Computed values

Q: What does r²SCAN+DMFT at 600 K with U = 9 eV and a fixed double counting give for TiHS (space group #187) (u: 9.0, double counting: fixed, bands: r2scan, kelvin: 600)?
A: The magnetic-ion share of the DMFT DOS at the gap edge where that share is smaller (0 if gapless or if a wide band sets the gap) is 0.00 %.

Q: What does r2SCAN give for Fe13Ir3 (space group Pm-3m)?
A: The ⟨γ⟩_Wulff is 2.617 J/m², the flatness of the Wulff polyhedron is 1, the elongation of the equilibrium crystal shape is 1, the sphericity Ψ of the equilibrium particle shape is 0.98 and the formation energy at a particle size of 5 nm is 0.119 eV per atom.

Q: What does r2SCAN give for Ta₃S₄ (space group #176)?
A: The ε1 at 633 nm is 6.3 and the imaginary part of the dielectric function at 633 nm is 12.

Q: What does r2SCAN give for Sn₃Pt₂MgBa₂ (space group #8)?
A: The minimum Mg–Pt interatomic distance is 2.69 Å, the minimum Pt–Sn interatomic distance is 2.76 Å and the minimum Ba–Pt interatomic distance is 3.41 Å.

Task: estimate the HSE06@PBE result for AlGa₅P₂As₄ (space group #25) (+3.6% shear strain between [010] and [001]).
Answer: theoretical Eg (direct) 1.753 eV

Q: What does r2SCAN give for SiGe (100) covered by ZrIr₃?
A: The areal energy density of the interface is 0.25 J/m².

Q: What does r²SCAN+rVV10 give for Sc₃SbTe₂ (space group #71)?
A: The mean vibrational wavenumber of the Sc sublattice is 162 cm^-1, the mean vibrational wavenumber of the Sb sublattice is 126 cm^-1 and the mean vibrational wavenumber of the Te sublattice is 110 cm^-1.

Q: What does r2SCAN give for AcGeSbO₆ (space group #163)?
A: The DOS effective mass md* of the conduction band is 0.40 mₑ, the electron effective density of states (Nc) at 300 K is 6.4e+18 cm⁻³, the spacing of the two lowest CBs is 0.97 eV, the mh* is 2.7 mₑ, the DOS effective mass m*_DOS (holes) is 10 mₑ and the 300 K effective density of valence-band states NV is 8.4e+20 cm⁻³.

Task: estimate the r2SCAN result for UPb₂O₅ (space group #15).
Answer: energy spacing of the two uppermost valence bands 0.00 eV

Task: estimate the r2SCAN result for IrGdSr₂O₆ (space group #12).
Answer: formation energy per atom -2.55 eV per atom

Task: estimate the r2SCAN result for α-sodium azide (remark: without LO-TO splitting).
Answer: highest-frequency Γ mode without LO–TO splitting 2189 cm^-1

Q: What does r2SCAN give for AlRh₂La₂ (space group #71)?
A: The mean imaginary part of the interband dielectric function from 800 to 2500 nm is 35.